Cs2MgCl4 (I4/mmm) by optB88-vdW => volume of the conventional unit cell 434.4 Å³, number of atoms in the cell 14